DFT results

MgV₁₁H₈ [P4/mmm, No. 123]; DFT (PBE); density: 5.29 g/cm³; energy above competing phases: 103 meV/atom; cohesive energy: 4.00 eV/atom; states at Fermi level: 0.54 per eV per atom
LuPt₂Al [Fm3̄m, No. 225]; DFT (PBE); energy of formation: -1.03 eV per atom
copper(I) perrhenate [P3₁21, No. 152]; DFT (r2SCAN); density: 5.18 g/cm³; energy above competing phases: 23 meV/atom; cohesive energy: 5.21 eV/atom [experiment: CuReO4 (phase not stated): density = 5.7 g/cm³]
ScPd2Ge [Pnma]; DFT (r2SCAN); density: 8.19 g/cm³; cohesive energy: 4.87 eV/atom; states at Fermi level: 0.37 per eV per atom
W₂MoCrN₄ [Cm, No. 8]; hybrid DFT (HSE06); largest spin moment on one atom: 2.504 μB
EuPdGa [Pnma, No. 62]; DFT (r2SCAN); calculated band gap: 0.00 eV
sodium tetrachloroberyllate [Fddd, No. 70]; DFT (r2SCAN); density: 2.02 g/cm³; cohesive energy: 3.49 eV/atom
KCa2In [Fm-3m]; DFT (r2SCAN); energy of formation: -0.22 eV per atom
GeSSe [P3m1], sheet, 3 layers; PBE+D3(BJ); cleavage energy: 0.39 J/m²
TlBiO2 [Pm]; DFT (r2SCAN); net moment: 0.00 μB per atom
Rb₂MgBr₄ [I4/mmm, No. 139]; r2SCAN+rVV10; density: 3.66 g/cm³; energy above competing phases: 8 meV/atom; cohesive energy: 3.23 eV/atom
palladium diselenide [Pa3̄, No. 205], (100) surface plane, d_slab = 9.5 Å; PW91; density of states within about 0.2 eV of the Fermi level: 0.409 states/eV per atom
GeSiH₆ [R3m, No. 160]; r2SCAN+D4; lattice energy: 34.2 kJ/mol
Zr2TaC3 [P-3m1]; PBEsol+SOC; density of states within about 0.2 eV of the Fermi level: 0.255 states/eV per atom
Pd₄InPbBi₂ [Cm, No. 8]; r2SCAN, from the optical spectrum; plasma energy of the free electrons: 4.28 eV
Rb₂NaAs [P6₃/mmc, No. 194]; r2SCAN+rVV10; volume: 35.0 Å³ per atom